Calculated properties

According to PBEsol, at 300 K with vibrations, Li<sub>6</sub>BeO<sub>4</sub> (P6<sub>3</sub>mc, #186) has a volume at 300 K with vibrations by PBEsol of 7.85 Å³ per atom.